r2SCAN+rVV10 run on PbSnO2 (space group Pc) finished: unit cell volume (8 atoms) = 154.0 Å³
r2SCAN+D3(BJ) run on CI2Se4 (space group Pna21) (remark: doubtful: it relaxed to a cell whose proportions differ from the given one's by over 8%) finished: cell volume = 846.0 Å³, number of formula units Z = 4